{"compound": "Cs1 S4 Si1 Sm1", "space_group": "P2₁2₁2₁", "system": "P incorporated on the Si sublattice, under the most favorable growth conditions for the defect", "method": "r²SCAN+rVV10 with HSE06 band edges", "formation energy E_f of the defect with charge +1 for a Fermi level at the top of the valence band [eV]": -1.66, "formation energy E_f of the defect with charge 0 for a Fermi level at the top of the valence band [eV]": 1.29, "formation energy E_f of the defect with charge -1 for a Fermi level at the top of the valence band [eV]": 3.83}
{"compound": "C3 Ca3 N3 Rh1", "space_group": "P6₃/m", "method": "r2SCAN", "V_zz at the Ca nucleus [×10²¹ V/m²]": 2.34, "electric field gradient asymmetry η at the calcium nucleus": 0.52, "magnitude of e²qQ/h at the Ca site [MHz]": 2.30, "maximum calcium nuclear quadrupole resonance (NQR) frequency [MHz]": 0.480, "V_zz at the Rh nucleus [×10²¹ V/m²]": 6.18, "electric field gradient asymmetry η at the rhodium nucleus": 0.00}
{"compound": "Au4 Ba2 Ge3 Si1", "space_group": "P-4m2", "method": "r2SCAN", "optical dielectric constant (real part, 633 nm)": -3.3, "Im(ε) at 633 nm": 13}
{"compound": "As3 Ca4 Pd4", "space_group": "C2/c", "method": "r2SCAN", "formation energy per atom [eV atom⁻¹]": -1.01}
{"compound": "Ag2 Fe1 O8 Rb1 V2", "space_group": "P-3", "method": "r²SCAN+U shifted to the HSE06 gap", "optical absorption edge at 1 μm⁻¹ (direct transitions only) [eV]": 3.34, "calculated blueshift of the absorption onset from the bandgap [eV]": 0.14, "optical absorption edge at 10 μm⁻¹ (direct transitions only) [eV]": 3.46, "direct optical absorption coefficient α at λ = 589 nm [per μm]": 0.00, "limiting efficiency of a 0.5-micrometre-thick solar cell based on the direct absorption spectrum [%]": 2.0}
{"compound": "In1 Ni2 Rh1 Sc4", "space_group": "R-3m", "method": "r2SCAN", "perceptual lightness L*": 70, "a* value": 2, "CIELAB b*": 2, "C*": 3}
{"compound": "B8 Ca1 Nb2 Sr1", "space_group": "Immm", "method": "r2SCAN", "calculated density [g/cm3]": 5.105, "average distance from each atom to its closest neighbor [Å]": 2.074, "lattice constant a [Å]": 3.122, "b lattice parameter [Å]": 5.408, "lattice parameter c [Å]": 15.41, "mean Sr-site bond distance (CN = 18) [Å]": 2.933}
{"compound": "SrCaTeSe", "space_group": "R3m", "system": "Fe on Ca's site", "method": "r²SCAN+rVV10 with HSE06 band edges", "zero-phonon line for hole capture in charge state -1 [eV]": 1.74, "relaxation energy E_rel (hole capture, initial charge -1) [eV]": 0.33, "avg. phonon energy (h⁺ capture at q = -1) [meV]": 19, "ΔE_b (classical, nonradiative hole capture, q = -1) [eV]": 1.50, "peak emission energy E_em for hole capture at charge -1 (if radiative) [eV]": 1.41, "full width at half maximum of the emission band at 300 K for hole capture at charge -1 [eV]": 0.32}
{"compound": "Mn3 Ni2 Si1", "space_group": "Fd-3m", "method": "r2SCAN", "total magnetic moment per atom [μB/atom]": 0.70}
{"compound": "Ti3Co2Rh", "space_group": "P4/mmm", "method": "r2SCAN", "interband ε_2 at 3 eV": 25, "interband ε_2 at 5 eV": 11}
{"compound": "Bi5Se5S2", "space_group": "C2/m", "method": "r²SCAN+rVV10", "B_0 [GPa]": 40}
{"compound": "Mo1 V1 Zn4", "space_group": "F-43m", "method": "r2SCAN", "μ_0M_s [T]": 0.003, "Fermi-level spin polarization [%]": 11}
{"compound": "Ca2SnTe3", "space_group": "P-3m1", "method": "PBEsol", "formation energy per atom [eV atom⁻¹]": -1.17}
{"compound": "Ga2 Nb1 Rh3", "space_group": "P4/mmm", "method": "MS-PBEl", "volume [Å^3/atom]": 14.2}
{"compound": "Ca1 N4 Si2 Zn1", "space_group": "I-4", "method": "HSE06", "calculated minimum direct band gap [eV]": 4.51, "calculated energy gap including spin-orbit interaction [eV]": 4.13}
{"compound": "B1 Er1 Rh3", "space_group": "Pm-3m", "system": "neutral B-site vacancy, B-rich chemical potentials", "method": "r2SCAN", "unrelaxed defect formation energy [eV]": 2.16}